DFT results

r²SCAN predicts that IrLi2PdSc2Sn2 (space group P-4m2) has a density of states at the Fermi level with spin-orbit coupling of 0.41 per eV per atom.

r2SCAN+U gives Lu2NiO5 (space group C2/m) a crystal density of 8.62 g/cc and a decomposition energy (negative if stable) of 23 meV/atom.

r2SCAN+rVV10 gives ScTe4Y2 (space group C2/m) a number of electrons in occupied 4d states per Y atom of 2.0, a number of electrons in occupied 3d states per Sc atom of 1.8, an occupied Sc 3d band centre relative to E_F of -2.71 eV, a number of electrons in occupied 5s states per Te atom of 1.7, an occupied Te 5s band centre relative to E_F of -11.77 eV and a number of electrons in occupied 5p states per Te atom of 4.6.

r²SCAN predicts that Au5Li2Pt (space group I4/mmm) has an interband contribution to ε_2 at 0.5 eV of 75, an interband contribution to ε_2 at 0.75 eV of 44, an interband contribution to ε_2 at 1 eV of 34, an interband contribution to ε_2 at 1.25 eV of 37, an interband contribution to ε_2 at 1.5 eV of 22 and an interband contribution to ε_2 at 2 eV of 14.

r²SCAN gives Ac2CuLaS5 (space group Cmc2_1) a NN Cu–S separation of 2.31 Å, a NN La–S separation of 2.80 Å and a NN Ac–S separation of 3.03 Å.

r²SCAN predicts that the (10-10) surface of Co3GaGe2 (space group P6/mmm) (ending in half a plane of CoGa over Ge) has a work function of 4.52 eV.

PBE0 gives a vacancy–lithium defect pair (V(O)–Li(Zn)) in GaInO4Zn (space group P2/m) (ordered arrangement of the alloy atoms) an association energy for (Li(Zn)-V(O)) (q = +1) from Li(Zn) (q = -1) + V(O) (q = +2) (positive means attraction) of 0.80 eV and an association energy for (Li(Zn)-V(O)) (q = -1) from Li(Zn) (q = -1) + V(O) (q = 0) (positive means attraction) of 0.11 eV.

r²SCAN gives ordered Ta1.5Nb1.5Sb (space group P4mm) a bulk modulus B of 61 GPa.

PET-OMat-S (machine-learned potential) gives FeHf2Si2 (space group P4/mbm) an elastic stiffness constant C11 of -783.3 GPa, an elastic stiffness constant C12 of 1144 GPa, an elastic stiffness constant C13 of 112.8 GPa, an elastic stiffness constant C33 of 242.5 GPa and an elastic stiffness constant C44 of 120.8 GPa.

rVV10 predicts that F4MoN2 (space group P-1) (under 1 GPa) has a lowest optical phonon frequency at Γ (imaginary shown as negative) of 31.84 cm^-1.

r²SCAN gives CaAu5 (space group F-43m) a density of states at the Fermi level with spin-orbit coupling of 0.28 per eV per atom.

HSE gives Cu vacancy in Cu2Al2TeSe3 (space group C2) a (0/-) defect level above the top of the valence band of 0.08 eV and a (0/-) defect level below the bottom of the conduction band of 2.01 eV.

r2SCAN shifted to the HSE06 gap+SOC predicts that Bi2I2STe (space group Pm) has a n_∞ of 3.33, an electronic part of the relative permittivity (ε_el) of 11.1, a RI at 589 nm of 3.67, a birefringence Δn at long wavelengths of 0.429, a double refraction for 589 nm light of 0.107 and a direct absorption edge (α = 1 μm⁻¹) of 1.17 eV.

r²SCAN predicts that AsPd5Pt (space group P4/mmm) (+1.5% (001) biaxial strain) has an average DOS within approximately ±0.2 eV of the Fermi level of 0.634 states/eV per atom, a strain energy per atom of 4.396 meV/atom and a half-trace of the in-plane stress tensor (compression negative) of 2.949 GPa.

r²SCAN predicts that As4La2MgPd3 (space group P-4m2) has an unscreened Drude plasma energy of 3.22 eV, a lowest of the three principal unscreened plasma energies of 2.09 eV, a lowest plasmon frequency of 13.63 eV, an opaque-surface solar absorptance α_sol of 52 %, a visible light transmittance of a 10 nm film of 29 % and a width of the hyperbolic region of 0.00 eV.

r2SCAN+rVV10 predicts that Sr2CaSnN (space group P4/mmm) has a V_zz(Sr) of -14.8 ×10²¹ V/m², a (V_xx − V_yy)/V_zz at the Sr site of 0.07, an absolute value of the nuclear quadrupole coupling constant of strontium of 109 MHz, a highest Sr NQR frequency of 18.1 MHz, a V_zz(Ca) of -10.6 ×10²¹ V/m² and a (V_xx − V_yy)/V_zz at the Ca site of 0.00.

r²SCAN predicts that O6TeTl6 (space group R-3) (for T = 300 K) has a Λ_median of heat-carrying phonons of 3.5 nm, a median v_g (heat carriers) of 1.1 km/s and a median lifetime of heat-carrying phonons of 3.7 ps.

r2SCAN+rVV10 gives AgAuBr2Cl2 (space group C2/c) a valence-band hole effective mass at an angle of 9° to c of 1.3 m₀, a hole eff. mass (9° from bc-plane normal) of 6.5 m₀ and a b-axis hole mass m_h,b of 12 m₀.

PET-MAD-S 1.6 (machine-learned potential) gives AgAuZnSiSe4 (space group I-4) (remark: without LO-TO splitting) an ω_max(Γ) of 398 cm^-1.

r2SCAN+DMFT at 600 K with a fixed double counting gives CuFe2S2Se2Tl (space group I-4m2) (double counting: fixed, kelvin: 600) a minimum of the magnetic-ion character at the VBM and at the CBM (DMFT, 0 if gapless or if the gap is set by a wide band) of 0.00 %.

r²SCAN predicts that BBrEu2N2 (space group R-3m) has a V_zz(Eu) of 19.6 ×10²¹ V/m², a (V_xx − V_yy)/V_zz at the Eu site of 0.00, an absolute value of the nuclear quadrupole coupling constant of europium of 427 MHz, a highest Eu NQR frequency of 128 MHz, a V_zz(B) of -3.52 ×10²¹ V/m² and a (V_xx − V_yy)/V_zz at the B site of 0.00.

r2SCAN+U gives VSb3(PO4)4 (space group Pm) a magnetic ordering (Curie) temperature of 0.65 K, a MFA critical temperature T_c of 1.9 K, a Θ_CW of 1.9 K, a magnon band width of 1.0 meV, a magnon stiffness of 0.95 meV Å² and an A_exch of 0.00 pJ/m.

r2SCAN+rVV10 with HSE06 band edges gives an yttrium dopant on a strontium site (Y(Sr)) in rock-salt SeSr (space group Fm-3m) (in the growth limit that most favours this defect) (remark: further charges may be stable) an E_form (E_F at midgap) of -0.93 eV.

GGA-PBEsol gives C2NiSc (space group P4/nmm) an elastic stiffness constant C33 of 425.0 GPa, an elastic stiffness constant C44 of 74.76 GPa, a Hill-averaged Poisson ratio of 0.281, a v_L (polycrystal) of 7.966 km/s, a polycrystalline shear wave velocity of 4.394 km/s and an elastic Debye temperature θ_D of 677.5 K.